First-principles data

formula & symmetry & method & result \\
\hline
Fe$_4$Pd$_3$Pt$_9$ & R3m & r2SCAN meta-GGA & unit cell volume (hexagonal axes, 48 atoms) 699.8 Å³ \\
Mg$_2$BeZnSe$_4$ & I$\bar{4}$2m & HSE06 hybrid DFT & unit cell volume 367.7 Å³; number of formula units Z 2 \\